## C$_5$FeS$_5$ in C2/c
rVV10 results
volume of the conventional unit cell (44 atoms): 977.2 Å³

## caustic soda in P2$_1$
r2SCAN+rVV10 results
conventional cell volume: 56.76 Å³
number of atoms in the cell: 6
volume per atom: 9.460 Å³

## Al$_3$AsSb$_2$ in P3m1
GGA-PBEsol results
volume of the conventional unit cell (6 atoms): 162.9 Å³

## Al$_2$GeRu$_{12}$ in I4/m
r²SCAN results
unit cell volume (30 atoms): 411.1 Å³
volume per atom: 13.70 Å³

## hafnium dodecaboride in Fm$\bar{3}$m
GGA-PBEsol results
conventional cell volume (52 atoms): 396.8 Å³

## Br$_3$IPbSn in Cmcm
r2SCAN+rVV10 results
cell volume (Z = 4): 910.3 Å³
volume per atom: 37.93 Å³

## CdF$_4$Sr in R$\bar{3}$m
PET-MAD-S 1.6 (machine-learned potential) results
unit cell volume (hexagonal axes, Z = 3): 260.9 Å³

## KLaYMnO5 in Imm2
r²SCAN results
unit cell volume (Z = 2): 259.6 Å³
volume per atom: 14.42 Å³

## sodium ferrate(IV) in P$\bar{1}$
r²SCAN results
unit cell volume (18 atoms): 236.3 Å³
volume per atom: 13.13 Å³

## Al$_3$Cu$_2$Ni$_2$ in I4mm
r²SCAN results
unit cell volume (Z = 2): 168.9 Å³

## Cd$_4$Mg$_3$S$_2$Te$_6$Zn in Cm
r²SCAN results
volume of the unit cell: 991.8 Å³
number of formula units Z: 2

## B2 CaHg
r²SCAN results
volume of the unit cell (Z = 1): 52.94 Å³